Computed values

| Compound | Symmetry | System | experiment | Functional | Remark | Result |
|---|---|---|---|---|---|---|
| monoclinic Pd7Se2(10-1) covered by cubic PtAl(100) | - | - | - | r²SCAN+rVV10 | - | work of separation 2.86 J/m²; shortest distance across 2.43 Å; contact potential -0.49 eV |
| Cd2Au2ScY | P4/mmm | periodic 1/1 multilayer | - | LDA | - | calculated band gap 0.00 eV |
| wurtzite AlAs | P63mc | As vacancy | - | r²SCAN with HSE06 band edges | further charges may be stable | transition level above valence band (-1/-2) 1.97 eV; transition level below conduction band (-1/-2) 0.42 eV; transition level above valence band (-2/-3) 2.01 eV; transition level below conduction band (-2/-3) 0.38 eV |
| 3C-SiC | F-43m | Al on Si's site | SiC (3C, F-43m): defect level above the valence band = 260 meV (for Al, shallow acceptor), defect level above the valence band = 269 meV (for Al, acceptor) | HSE06 | - | transition level above valence band (0/-1) 0.18 eV; transition level below conduction band (0/-1) 2.05 eV |
| Sn2GeF8 | C2/m | (001) surface, ending in Sn over F | - | r²SCAN+rVV10 | - | cleavage energy 13.9 meV/Å²; tensile surface stress averaged over directions 0.3 N/m |
| Pd4BaGe4 | I4/m | - | - | r2SCAN | - | volume 20.0 Å³ per atom |
| LuNi0.5Cr0.5O3 | Pnma | randomly mixed alloy | - | r²SCAN+U | - | mean nearest neighbour distances (Ni–O) 1.99 Å; mean nearest neighbour distances (Cr–O) 1.96 Å |
| InNbP2O8 | C2/m | - | - | HSE06 | - | calculated least direct gap 2.77 eV; calculated band gap with spin-orbit coupling 2.72 eV |
| Rb2PaI6O18 | R-3 | - | - | r2SCAN | - | net magnetic moment 0.04 μB per atom |
| Ni4AlPt3 | Pmm2 | - | - | HSE06 | - | net magnetic moment 0.53 μB per atom |
| Mg2GaO2(BO3) | Pbam | - | - | r2SCAN | - | mean Bader charge (Mg) 1.76 e; mean Bader charge (Ga) 1.98 e; mean Bader charge (B) 2.41 e; mean Bader charge (O) -1.58 e |
| Pt2Zr2Mg3 | R-3m | - | - | r2SCAN | - | plasma frequency 2.25 eV; rms Fermi velocity 2.85 ×10⁵ m/s; resistivity times mean free path 31.0 ×10⁻¹⁶ Ω m²; lowest plasma frequency 2.23 eV; highest plasma frequency 2.28 eV; resistivity times mean free path along best axis 29.1 ×10⁻¹⁶ Ω m² |
| 4H-aluminum nitride | - | absolute temperature 600 K | - | r2SCAN | - | frequency below which heat is carried in 100 nm grains (50%) 275 cm-1; frequency below which heat is carried in 100 nm grains (90%) 487 cm-1 |
| 4H-zinc sulfide | P6_3mc | S vacancy defect (v_S), 2b position, fractional coordinates 1/3, 2/3, 0.44 | - | HSE06 | - | transition level above valence band (+2/0) 1.58 eV; transition level below conduction band (+2/0) 1.82 eV; transition level above valence band (0/-1) 3.15 eV; transition level below conduction band (0/-1) 0.26 eV; transition level above valence band (-1/-2) 3.19 eV; transition level below conduction band (-1/-2) 0.22 eV |
| Bi2AsSe | R-3m | - | - | r²SCAN+rVV10 | - | field gradient Vzz (Bi) 11.3 ×10²¹ V/m²; field gradient's asymmetry (Bi) 0.00; quadrupole coupling size (Bi) 115 MHz; highest NQR line (Bi) 19.2 MHz; field gradient Vzz (As) 4.09 ×10²¹ V/m²; field gradient's asymmetry (As) 0.00 |
| tristrontium magnesium disilicate | C2/c | temperature: 300 | - | r2SCAN | - | lattice thermal conductivity along c at 300 K by the Boltzmann equation in r2SCAN 1.97 W/(m K) |
| Cd3Zn2MgS2Se4 | Cm | - | - | r2SCAN | - | formation energy -0.93 eV per atom |
| InCu2 | Cmcm | (001) plane strained biaxially by +0.5% | - | CHGNet 0.3.0 (machine-learned potential) | without LO-TO splitting | highest zone-center phonon frequency 204 cm⁻¹ |
| CuYOSe | P4/nmm | at p = 5 GPa | - | r²SCAN+rVV10 | - | volume 15.4 Å³ per atom |
| Mg11Sr | I4_1/amd | - | - | r2SCAN | - | permittivity at 633 nm (ε1) -26; permittivity at 633 nm (ε2) 15 |
| TaAgS3 | Cmcm | - | - | r²SCAN with HSE06 band edges | - | p type limit above valence band -0.23 eV; n type limit below conduction band -0.04 eV |
| Ir5RuV6 | Cmmm | - | - | r2SCAN | - | net magnetic moment 0.00 μB per atom |
| CdPbTe2 | R-3m | - | - | HSE06 | - | calculated band gap 0.15 eV |
| SrCuTe2O6 | C2/c | - | - | r2SCAN | - | bulk modulus 49 GPa |